First-principles data

ordered Mg0.5Hg0.5S [P3m1] | MACE-MPA-0+D3(BJ) (machine-learned potential) | Voigt–Reuss–Hill shear modulus: 12.76 GPa | polycrystalline Young's modulus (Hill): 35.59 GPa | elastic stiffness coefficient c11: 77.95 GPa | elastic stiffness coefficient c12: 52.36 GPa | elastic stiffness coefficient c13: 40.21 GPa | elastic stiffness coefficient c33: 83.78 GPa
Lu4S3O4 [Amm2] | SevenNet-0+D3(BJ) (machine-learned potential) | Voigt–Reuss–Hill shear modulus: 44.10 GPa | polycrystalline Young's modulus (Hill): 115.5 GPa | Poisson's ratio (Hill): 0.309 | isotropic aggregate V_P: 4.376 km/s | transverse sound velocity v_t of the polycrystalline aggregate: 2.300 km/s | Debye temperature from elastic wave velocities: 306.6 K
Mn5HgS2Te4 [P3m1] | PET-OMat-S (machine-learned potential) (remark: not the ground state) | Voigt–Reuss–Hill shear modulus: 10.21 GPa | polycrystalline Young's modulus (Hill): 27.85 GPa | elastic stiffness coefficient c11: 45.84 GPa | elastic stiffness coefficient c12: 23.68 GPa | elastic stiffness coefficient c13: 29.78 GPa | elastic stiffness coefficient c33: 51.88 GPa
SrFeRhP2 [I-4m2] | MACE-MPA-0 (machine-learned potential) | Voigt–Reuss–Hill shear modulus: 35.04 GPa | polycrystalline Young's modulus (Hill): 92.19 GPa | elastic stiffness coefficient c11: 179.1 GPa | elastic stiffness coefficient c12: 48.98 GPa | elastic stiffness coefficient c13: 58.09 GPa | elastic stiffness coefficient c33: 93.13 GPa
TlSiP [R3m] | r2SCAN meta-GGA | Voigt–Reuss–Hill shear modulus: 36.99 GPa | polycrystalline Young's modulus (Hill): 93.11 GPa | elastic stiffness coefficient c11: 113.0 GPa | elastic stiffness coefficient c12: 40.47 GPa | elastic stiffness coefficient c13: 31.45 GPa | elastic stiffness coefficient c33: 147.9 GPa
CoPd2Ni5 [Cmmm] | EAM (force field) | Voigt–Reuss–Hill shear modulus: 58.52 GPa | polycrystalline Young's modulus (Hill): 156.4 GPa | Poisson's ratio (Hill): 0.337 | isotropic aggregate V_P: 4.942 km/s | transverse sound velocity v_t of the polycrystalline aggregate: 2.453 km/s | Debye temperature from elastic wave velocities: 357.3 K
wolframite-type indium orthoniobate | SevenNet-0 (machine-learned potential) | Voigt–Reuss–Hill shear modulus: 51.55 GPa | polycrystalline Young's modulus (Hill): 139.0 GPa | Poisson's ratio (Hill): 0.349 | isotropic aggregate V_P: 6.105 km/s | transverse sound velocity v_t of the polycrystalline aggregate: 2.943 km/s | Debye temperature from elastic wave velocities: 422.9 K
Zr2HgSn [P4/mmm] | PET-OMat-S (machine-learned potential) | Voigt–Reuss–Hill shear modulus: 33.12 GPa | polycrystalline Young's modulus (Hill): 89.47 GPa | elastic stiffness coefficient c11: 148.0 GPa | elastic stiffness coefficient c12: 70.00 GPa | elastic stiffness coefficient c13: 77.77 GPa | elastic stiffness coefficient c33: 151.5 GPa
InLa2Zn3Al4 [P-4m2] | PET-MAD-S 1.6 (machine-learned potential) | Voigt–Reuss–Hill shear modulus: 42.07 GPa | polycrystalline Young's modulus (Hill): 106.3 GPa | elastic stiffness coefficient c11: 129.5 GPa | elastic stiffness coefficient c12: 31.70 GPa | elastic stiffness coefficient c13: 60.30 GPa | elastic stiffness coefficient c33: 111.8 GPa
FrMnBr3 [P6_3/mmc] | DFT (PBEsol) (remark: not the ground state) | Voigt–Reuss–Hill shear modulus: 6.89 GPa | polycrystalline Young's modulus (Hill): 17.90 GPa | elastic stiffness coefficient c11: 25.96 GPa | elastic stiffness coefficient c12: 9.32 GPa | elastic stiffness coefficient c13: 5.86 GPa | elastic stiffness coefficient c33: 40.38 GPa
Ni3PtPd3Al [C2/c] | EAM (force field) | Voigt–Reuss–Hill shear modulus: 49.81 GPa | polycrystalline Young's modulus (Hill): 135.4 GPa | frequency of the highest optical mode at Γ in the computed cell: 313.1 1/cm | energy of mixing ΔE_mix (reference states: Pt4Pd3Al and Ni4Pd3Al, both in space group I4/mmm): -9.960 meV/atom | Poisson's ratio (Hill): 0.359 | isotropic aggregate V_P: 4.545 km/s
ordered CsSr0.5Ca0.5I3 [Fm-3m] | PET-MAD-S 1.6 (machine-learned potential) | Voigt–Reuss–Hill shear modulus: 7.34 GPa | polycrystalline Young's modulus (Hill): 18.87 GPa | elastic stiffness coefficient c11: 34.47 GPa | elastic stiffness coefficient c12: 4.66 GPa | elastic stiffness coefficient c44: 4.38 GPa | Poisson's ratio (Hill): 0.285
W2CoNi [I4/mmm] | SevenNet-l3i5 (machine-learned potential) | Voigt–Reuss–Hill shear modulus: 64.49 GPa | polycrystalline Young's modulus (Hill): 178.1 GPa | elastic stiffness coefficient c11: 322.2 GPa | elastic stiffness coefficient c12: 308.2 GPa | elastic stiffness coefficient c13: 174.0 GPa | elastic stiffness coefficient c33: 319.4 GPa
BaZnAuGa2 [Imm2] | PET-OMat-S (machine-learned potential) | Voigt–Reuss–Hill shear modulus: 20.13 GPa | polycrystalline Young's modulus (Hill): 53.38 GPa | Poisson's ratio (Hill): 0.326 | isotropic aggregate V_P: 3.182 km/s | transverse sound velocity v_t of the polycrystalline aggregate: 1.618 km/s | Debye temperature from elastic wave velocities: 189.1 K
C6Cl4F8N2O6 [P-1] | rVV10 | Voigt–Reuss–Hill shear modulus: 3.42 GPa | polycrystalline Young's modulus (Hill): 9.38 GPa | Poisson's ratio (Hill): 0.370
SrCo2O3 [Cmmm] | PET-OMat-S (machine-learned potential) | Voigt–Reuss–Hill shear modulus: 58.27 GPa | polycrystalline Young's modulus (Hill): 138.8 GPa | Poisson's ratio (Hill): 0.191 | isotropic aggregate V_P: 5.458 km/s | transverse sound velocity v_t of the polycrystalline aggregate: 3.372 km/s | Debye temperature from elastic wave velocities: 462.9 K
ordered Mg0.5Zn0.5Ti [P4mm] | MACE-MPA-0 (machine-learned potential) (remark: doubtful: it relaxed to a cell whose proportions differ from the given one's by over 8%) | Voigt–Reuss–Hill shear modulus: 36.72 GPa | polycrystalline Young's modulus (Hill): 95.57 GPa | elastic stiffness coefficient c11: 153.7 GPa | elastic stiffness coefficient c12: 25.53 GPa | elastic stiffness coefficient c13: 69.54 GPa | elastic stiffness coefficient c33: 89.68 GPa
ScLi4Sn [F-43m] | SevenNet-0 (machine-learned potential) | Voigt–Reuss–Hill shear modulus: 9.26 GPa | polycrystalline Young's modulus (Hill): 25.85 GPa | elastic stiffness coefficient c11: 50.85 GPa | elastic stiffness coefficient c12: 36.47 GPa | elastic stiffness coefficient c44: 10.97 GPa | Poisson's ratio (Hill): 0.396
ordered ScRhTe0.75S0.25 [P-43m] | DFT (PBEsol) | Voigt–Reuss–Hill shear modulus: 47.04 GPa | polycrystalline Young's modulus (Hill): 125.2 GPa | frequency of the highest optical mode at Γ in the computed cell: 266.8 1/cm | energy of mixing ΔE_mix (reference states: ScRhTe and ScRhS, both in space group F-43m): 34.87 meV/atom | Poisson's ratio (Hill): 0.332 | isotropic aggregate V_P: 5.090 km/s
In5Sb3Se3 [Pmm2] | DFT (PBEsol) | Voigt–Reuss–Hill shear modulus: 10.64 GPa | polycrystalline Young's modulus (Hill): 27.75 GPa | Poisson's ratio (Hill): 0.304 | isotropic aggregate V_P: 2.668 km/s | transverse sound velocity v_t of the polycrystalline aggregate: 1.417 km/s | Debye temperature from elastic wave velocities: 146.2 K
MnNi2O4 [Fd-3m] | PET-OMat-S (machine-learned potential) | Voigt–Reuss–Hill shear modulus: 14.95 GPa | polycrystalline Young's modulus (Hill): 43.39 GPa | elastic stiffness coefficient c11: 160.9 GPa | elastic stiffness coefficient c12: 143.1 GPa | elastic stiffness coefficient c44: 21.15 GPa | frequency of the highest optical mode at Γ in the computed cell: 472.2 1/cm
BaSrZrPdO6 [F-43m] | HSE06 hybrid DFT | Voigt–Reuss–Hill shear modulus: 101.6 GPa | polycrystalline Young's modulus (Hill): 255.2 GPa | frequency of the highest optical mode at Γ in the computed cell: 804.8 1/cm | Poisson's ratio (Hill): 0.256 | isotropic aggregate V_P: 6.888 km/s | transverse sound velocity v_t of the polycrystalline aggregate: 3.948 km/s
TaNi7 [I4/mmm] | PET-OMat-S (machine-learned potential) | Voigt–Reuss–Hill shear modulus: 85.01 GPa | polycrystalline Young's modulus (Hill): 224.1 GPa | elastic stiffness coefficient c11: 284.4 GPa | elastic stiffness coefficient c12: 167.6 GPa | elastic stiffness coefficient c13: 171.7 GPa | elastic stiffness coefficient c33: 257.1 GPa
Ag2HgGeSSe3 [Cm] | DFT (PBEsol) | Voigt–Reuss–Hill shear modulus: 14.89 GPa | polycrystalline Young's modulus (Hill): 40.79 GPa | Poisson's ratio (Hill): 0.370 | isotropic aggregate V_P: 3.376 km/s | transverse sound velocity v_t of the polycrystalline aggregate: 1.534 km/s | Debye temperature from elastic wave velocities: 176.4 K